According to r2SCAN, Bi₂Pt₂ZrMg [I4̄2d] has a rms displacement along one axis at 298 K (Mg) of 0.103 Å, a rms displacement along one axis at 298 K (Zr) of 0.070 Å, a rms displacement along one axis at 298 K (Pt) of 0.078 Å and a rms displacement along one axis at 298 K (Bi) of 0.076 Å. According to r2SCAN with spin–orbit coupling, conduction electrons in Bi₂TeSe₂ [R3m] (remark: The undoped crystal's own electrons and holes change the coefficient by 10 μV/K or more up to 10¹⁸ per cm³ at 300 K, up to 10¹⁹ at 600 K and up to 10²⁰ at 900 K, and the second set's often at heavier doping and lower temperature too. Those values hang on the gap, and on giving electrons and holes the same relaxation time. r2SCAN usually makes a gap too narrow. HSE06 gives these bands a gap of 0.05 eV) has a Seebeck coefficient at 300 K (doping 1e+18 per cm³) of -127 μV/K, a Seebeck coefficient at 300 K (doping 1e+19 per cm³) of -103 μV/K and a Seebeck coefficient at 300 K (doping 1e+20 per cm³) of -52 μV/K. At the r2SCAN level, double perovskite RuYSr₂O₆ shows a gap slope with pressure of -5.0 meV/GPa, a computed gap slope with log volume of 0.75 eV, a computed least direct gap slope with log volume of 0.62 eV, a log moment slope with log volume of 0.11 and a hydrostatic bulk modulus of 150 GPa. According to HSE06, the Si–C complex (Si_{In}–C_{O}) in bixbyite In₂O₃ (remark: C_O–Si_In(+5) has rearranged away from the named sites; C_O–Si_In(+5) may not be converged) has a metastable transition level above valence band (+6/+5) of 0.40 eV and a metastable transition level below conduction band (+6/+5) of 2.20 eV. At the LDA level, a sheet of Ge2Bi2Se5 (+1% biaxial strain in its plane) shows an ionization potential of 5.7 eV. According to HSE06, F on O's site next to Si on Hf's site in monoclinic HfO2 [P21/c] has a net spin moment (charge +1) of 0 μB, a net spin moment (charge 0) of 1 μB and a net spin moment (charge -1) of 0 μB. At the r2SCAN+U level, CaCo2O4 [Pmmn] shows a density of 4.93 g/cm³ and an energy above competing phases of -36 meV/atom. According to r2SCAN with HSE06 band edges, interstitial H in Rb2Ag4S3 [C2/m] (in the growth that favours it most) has a formation energy with Fermi level in mid gap of 1.15 eV. According to LAK, CsRhTe2 [R-3m] has a computed band gap of 0.9 eV. At the r2SCAN level, IrLiRb₂I₂Br₄ [C2/m] (remark: doubtful) shows a mean electron mass of 1.18 electron masses. According to r2SCAN, Mo₂C [Pnnm] (remark: without LO-TO splitting) has a top optical phonon of 658 cm⁻¹. According to r2SCAN, ZnAu₅La [I4̄m2] (remark: elastically unstable) has a density of 14.4 g/cm³. According to r2SCAN+rVV10, BiSr₄NTe [I4mm] (at a temperature of 600 K) has a lattice thermal conductivity within one 100 nm grain (a) of 0.99 W/(m K), a lattice thermal conductivity within one 100 nm grain (b) of 0.99 W/(m K) and a lattice thermal conductivity within one 100 nm grain (c) of 0.43 W/(m K). At the r2SCAN level, TaTi₂Zr₃N₆ [C2/m] shows an electrons per atom (filled shells, N 2p) of 4.2 and a band centre from the Fermi level (filled shells, N 2p) of -5.66 eV. At the r2SCAN+rVV10 level, NH₄H₂PO₂ [Cmme] shows a field gradient Vzz (N) of -0.037 ×10²¹ V/m², a field gradient's asymmetry (N) of 0.67, a quadrupole coupling size (N) of 0.018 MHz, a highest NQR line (N) of 0.017 MHz, a field gradient Vzz (P) of 0.70 ×10²¹ V/m² and a field gradient's asymmetry (P) of 0.62. At the r2SCAN level, MoCaSr₂O₆ [C2/m] shows an electrons per atom (filled shells, Mo 4d) of 3.3, a band centre from the valence band top (filled shells, Mo 4d) of -3.91 eV, an electrons per atom (filled shells, O 2p) of 5.1 and a band centre from the valence band top (filled shells, O 2p) of -1.70 eV. At the r2SCAN with spin–orbit coupling level, hole-type charge carriers in Bi₂TeS₂ [R3m] (remark: The undoped crystal's own electrons and holes change the coefficient by 10 μV/K or more up to 10¹⁸ per cm³ at 300 K, up to 10¹⁹ at 600 K and up to 10²⁰ at 900 K, and the second set's often at heavier doping and lower temperature too. Those values, of which some even have their sign reversed, hang on the gap, and on giving electrons and holes the same relaxation time. r2SCAN usually makes a gap too narrow. HSE06 gives these bands a gap of 0.31 eV) shows a Seebeck coefficient at 600 K (doping 1e+19 per cm³) of 247 μV/K, a Seebeck coefficient at 600 K (doping 1e+20 per cm³) of 247 μV/K and a Seebeck coefficient at 600 K (doping 1e+21 per cm³) of 112 μV/K. At the vdW-DF level, a (100) film of InSnBi (about 9 Å thick) shows a work function of 3.8 eV. At the r2SCAN level, PtPd₈Nb₂ [C2/m] shows an elastic constant (C46) of 6.1 GPa. At the WC level, Co₂RhFe [P4/mmm] (remark: doubtful: it includes the strain energy of another functional's geometry) shows an energy of formation of 0.1 eV per atom. According to r2SCAN, Zn₄MnHf [F4̄3m] has a shear modulus of 60.8 GPa, a Young's modulus of 153 GPa, a Poisson ratio of 0.26, a density of 9.18 g/cm³, a hydrostatic bulk modulus of 106 GPa and a universal anisotropy index of 0.04. According to r2SCAN, Zn₉Au₂Sr₃ [Immm] has a states at Fermi level with spin-orbit coupling of 0.34 per eV per atom. According to HSE06 with spin–orbit coupling, conduction electrons in InCdPS [R3m] has a Seebeck coefficient at 600 K (doping 1e+18 per cm³) of -320 μV/K, a Seebeck coefficient at 600 K (doping 1e+19 per cm³) of -144 μV/K and a Seebeck coefficient at 600 K (doping 1e+20 per cm³) of -45 μV/K. According to LDA, the neutral Ni vacancy (V_{Ni}) (next to 2 In, 6 Ni and 3 Sb) in BiIn₂Ni₆Sb [P6̄m2] (30-atom cell, chemical potentials of the pure elements) (remark: doubtful: it includes the strain energy of another functional's geometry) has a defect formation energy of 0.2 eV.